First-principles data

formula; symmetry; case; theory; remark; result; observed
Ba₂AgIrS₄; Amm2, #38; 2/2 SL; HSE06; -; calculated band gap 0.00 eV; -
PbLa₃O₆; C2/c, #15; -; HSE06; -; "calculated least direct gap 2.68 eV; calculated band gap with spin-orbit coupling 2.64 eV; density 6.69 g/cm³; energy above competing phases 64 meV/atom"; -
MnFe₃Pt₁₂; P4/mmm, #123; -; r2SCAN; -; "resistivity times mean free path along worst axis 14.1 ×10⁻¹⁶ Ω m²; spin polarisation of current 3 %"; -
BaY2Te4; Cmcm; -; r2SCAN+rVV10 shifted to the HSE06 gap; -; "calculated onset above band gap 0.67 eV; onset of direct absorption at 10 per μm 2.70 eV; direct absorption at 589 nm 2.2 per μm; efficiency of an ideal solar cell 0.5 μm thick by direct absorption 14.8 %"; -
xenotime YPO4; I41/amd; interstitial O, in the growth that favours it most; r2SCAN with HSE06 band edges; -; formation energy with Fermi level in mid gap 3.38 eV; -
Ge₂SiN₄; R3̄, #148; -; HSE06; -; calculated band gap 4.49 eV; -
Zn3In2S6; P3m1; electrons; HSE06+SOC; -; "Seebeck coefficient at 300 K (doping 1e+18 per cm³) -297 μV/K; Seebeck coefficient at 300 K (doping 1e+19 per cm³) -125 μV/K; Seebeck coefficient at 300 K (doping 1e+20 per cm³) -31 μV/K"; -
Sc₅Ir₄Zn; P4/mmm, #123; -; r2SCAN; -; bulk modulus 148 GPa; -
GaSb(001) covered by ScAu; -; -; r2SCAN with HSE06 band edges; this method failed its lab check; "electron barrier 0.39 eV; hole barrier 0.14 eV"; -
ordered ZnSe₀.₂S₀.₈; I4̄m2, #119; Sᵢ, defect formation energy minimized over growth conditions; r2SCAN with HSE06 band edges; -; "formation energy with Fermi level at valence band top (charge +1) 1.96 eV; formation energy with Fermi level at valence band top (charge 0) 2.49 eV; formation energy with Fermi level at valence band top (charge -2) 8.36 eV"; -
K₂Li₂SrP₂; R3̄m, #166; (0001) biaxial strain, ε = -1%; PET-MAD-S 1.6 (machine-learned potential); -; "energy relative to the unstrained cell 1.141 meV/atom; mean in-plane stress, positive in tension -0.583 GPa"; -
FrMnInF6; Imma; -; r2SCAN+U; -; "electron density of states mass 0.54 m_e; effective density of conduction states at 300 K 1e+19 per cm³; distance to the next conduction band of its spin 2.60 eV; hole mass 32 m_e; hole density of states mass 18 m_e; effective density of valence states at 300 K 1.8e+21 per cm³"; -
chalcopyrite AgAlS₂; I4̄2d, #122; under biaxial strain of +2% in the (100) plane, other dimensions fixed; HSE06; -; calculated band gap 3.02 eV; unstrained AgAlS2 (chalcopyrite, I-42d): band gap 3.13 eV
La₈Ir₄Pd; C2/m, #12; -; r2SCAN; -; net spin moment (with spin-orbit coupling) 0.24 μB per formula unit; -
TiZn₁₅; P6̄m2, #187; -; r2SCAN; -; "reflectance (450 nm) 73 %; reflectance (550 nm) 72 %; reflectance (633 nm) 73 %; reflectance (650 nm) 73 %"; -
NaLiMgTe₂; P3m1, #156; -; PET-MAD-S 1.6 (machine-learned potential); -; "lowest optical phonon at the zone centre (negative if imaginary) 58.16 cm⁻¹; mean lattice thermal conductivity at 300 K 2.136 W/(m K); lattice thermal conductivity across the c axis at 300 K 2.645 W/(m K); lattice thermal conductivity along the c axis at 300 K 1.120 W/(m K); mean lattice thermal conductivity at 300 K with a single isotope of each element 2.164 W/(m K)"; -
Gd₃RuO₆; P2₁/c, #14; -; HSE06; -; calculated band gap 2.08 eV; -
monoclinic Ir₄Si₅(100) on a cubic SrTe(100) substrate; -; -; r2SCAN+rVV10; this method failed a lab check: work of separation; work of separation 0.83 J/m²; -
SiGe; P-4m2; +3% uniaxial strain along [100]; HSE06; -; calculated band gap 0.72 eV; Si0.5Ge0.5 (alloy, amorphous): optical gap 1.43 eV (film, hydrogenated a-Si,Ge:H, about 50 at.% Ge, magnetron sputtered, Tauc plot)
Ca₃Ni₆Cu₂Al; R3̄m, #166; -; r2SCAN; -; "states at the Fermi level per eV per atom of its element (Ca 3d) 0.24; states at the Fermi level per eV per atom of its element (Ni 3d) 0.63; states at the Fermi level per eV per atom of its element (Cu 3d) 0.13; states at the Fermi level per eV per atom of its element (Al 3p) 0.37"; -
Wadsley–Roth Nb₁₂WO₃₃; -; (001)-oriented surface, half a plane of O termination above O and Nb; r2SCAN; -; "filled surface states above valence top 2.16 eV; tensile surface stress averaged over directions 1.7 N/m"; -
P4/nmm SnO(001) on Fd-3m Si(100); -; -; r2SCAN+rVV10; -; "shortest distance across 2.57 Å; interface dipole -0.866 eV"; -
CaPdAu; Imma, #74; -; SevenNet-0 (machine-learned potential); -; formation energy -0.71 eV per atom; -
Ti₃O₅; C2/m, #12; for T = 300 K; r2SCAN+U; -; "cubic forces at classical thermal displacements percent of harmonic 16; four phonon percent of heat carrying phonons scattering 7; tunnelling percent of conductivity 6"; -
Na₃Sc₂PaS₆; C2/m, #12; -; r2SCAN; -; states at Fermi level with spin-orbit coupling 0.43 per eV per atom; -
L12 ScIn₃; -; (111)-oriented surface; r2SCAN; -; work function 4.09 eV; -
AgH4WNS4; I-4; -; rVV10; -; formation energy -0.45 eV per atom; -
MoO3; P212121; -; r2SCAN; -; formation energy -2.05 eV per atom; MoO3 (orthorhombic, Pnma): formation enthalpy -745 kJ/mol (298 K)
K₂PbNpCl₈; P2/m, #10; -; r2SCAN+U; -; "mean Bader charge (K) 0.87 e; mean Bader charge (Pb) 1.37 e; mean Bader charge (Np) 2.37 e; mean Bader charge (Cl) -0.69 e"; -
La₅Rh₂Ga₅; C2/m, #12; -; r2SCAN; -; "field gradient Vzz (Rh) 18.3 ×10²¹ V/m²; field gradient's asymmetry (Rh) 0.15"; -
WFe₄Pt₅; P4/mmm, #123; -; r2SCAN; -; sizes of spin moments (with spin-orbit coupling, Fe) 3.28 μB; -
MgZn3Se4; R3m; -; HSE06; -; volume 23.9 Å³ per atom; -